First-principles data

compound & symmetry & theory & result \\
\hline
cubic TiMo & Pm-3m & optB88-vdW & conventional cell volume (Z = 1) 31.42 Å³ \\
orthorhombic Ca2MnTcN4 & Pmmn & r2SCAN & unit cell volume 224.3 Å³; number of formula units Z 2; volume per atom 14.02 Å³ \\
tetragonal CsMnSb & P4/nmm & PBEsol & cell volume V 189.1 Å³; number of atoms in the cell 6; volume per atom 31.52 Å³ \\
tetragonal MoRu2Ni2 & I4mm & SevenNet-0 (machine-learned potential) & conventional cell volume 130.8 Å³; number of atoms in the cell 10 \\